Calculated properties

Crystal; Space group; Functional; E above hull [meV atom⁻¹]; Cohesive energy (E_coh) [eV/atom]; DOS(E_F) [per eV per atom]; Sommerfeld parameter γ from the bare DOS at E_F [mJ/(mol K²)]; ρ [g/cm3]; Formation energy E_f calculated with spin–orbit coupling (SOC) [eV/atom]
ordered Hf0.5Zr1.5BiSb; P3m1; r2SCAN+rVV10; 58; 4.99; 0.36; 3.40; 9.13; -0.569
YNi4Sn; F-43m; r2SCAN; 49; 4.66; 0.82; 11.52; 8.58; -0.327